- Co2CuNi3 (space group #123): PBEsol+DMFT electronic heat capacity coefficient γ 115.92 mJ/(mol K²)
- Ni3Sn2 with Cu on 6 of 12 Ni sites and Al on 3 of 8 Sn sites: r²SCAN (remark: it fails the test of stability) volume change on forming from the elements -8.20 %, heat of formation -0.239 eV/atom, energy above competing phases 0.056 eV/atom